Computed values

r2SCAN+rVV10 predicts that PaCeRb2Se4 (P2/m) has a conventional cell volume of 257.0 Å³ and a number of formula units Z of 1.
DFT-r2SCAN predicts that Sc3Ge2SbTe8 (C2/m) has a conventional cell volume (Z = 2) of 847.3 Å³.
r2SCAN+rVV10 predicts that La2IrSi3 (C2221) has a conventional cell volume of 513.8 Å³, a number of formula units Z of 4 and a volume per atom of 21.41 Å³.
DFT-HSE06 gives ilmenite-type NiMnO3 (R-3) a conventional cell volume (hexagonal axes, 30 atoms) of 281.3 Å³.
DFT-HSE06 predicts that ZnHo2BaO5 (Pnma) has a conventional cell volume (36 atoms) of 490.3 Å³.
DFT-r2SCAN predicts that AlNiTlF6 (P312) has a conventional cell volume (9 atoms) of 137.4 Å³.
r2SCAN+U gives FeBi25O39 (P1) a conventional cell volume of 1075 Å³, a number of atoms in the cell of 65 and a volume per atom of 16.54 Å³.
r2SCAN+rVV10 predicts that GaBePTe (R3m) has a conventional cell volume (hexagonal axes, Z = 3) of 254.2 Å³.